DFT results

CoCu6 (R-3m) by PET-OMat-S (machine-learned potential) → volume of the conventional unit cell (hexagonal axes) 244.6 Å³, number of formula units Z 3
TaP (P6_3/mmc) by PBEsol → unit cell volume 61.81 Å³, number of atoms in the cell 4
Co3Ni (P-6m2) by PET-OMat-S (machine-learned potential) → unit cell volume (Z = 1) 43.13 Å³
Rh3Co4 (R-3m) by PBEsol → cell volume V (hexagonal axes, 21 atoms) 252.6 Å³, volume per atom 12.03 Å³
Ti2SiSb3 (P-4m2) by MS2 → cell volume V 116.3 Å³, number of formula units Z 1
GaV3O6 (P1) by r2SCAN+U+rVV10 → conventional cell volume 99.90 Å³, number of formula units Z 1, volume per atom 9.990 Å³
WSi2N4 (P2_1/m) by r2SCAN → cell volume (Z = 2) 147.3 Å³, volume per atom 10.52 Å³
Sc3Pd2Cu (P4/mmm) by PBEsol → volume of the unit cell 102.8 Å³, number of formula units Z 1
scheelite-type AgTcO4 by r2SCAN → conventional cell volume (24 atoms) 324.7 Å³
CCl2F3I (Cmce) by rVV10 → unit cell volume (Z = 8) 1162 Å³
AuNi2SbO4 (P2/m) by MACE-MPA-0 (machine-learned potential) → unit cell volume (8 atoms) 114.2 Å³
IrF2I2 (Cmmm) by rVV10 (remark: doubtful: it relaxed to a cell whose proportions differ from the given one's by over 8%) → conventional cell volume (10 atoms) 208.7 Å³
Ru4PtGa5 (P4/mmm) by HSE06 → unit cell volume (Z = 1) 136.5 Å³, volume per atom 13.65 Å³
AgHgInBr4 (C2/m) by r2SCAN+rVV10 → cell volume 865.2 Å³, number of formula units Z 4, volume per atom 30.90 Å³
K2TaBiO6 (P4/mmm) by MACE-MPA-0 (machine-learned potential) → cell volume 142.9 Å³, number of atoms in the cell 10
GaInAs2 (R-3m) by PET-MAD-S 1.6 (machine-learned potential) → volume of the conventional unit cell (hexagonal axes) 251.0 Å³, number of formula units Z 3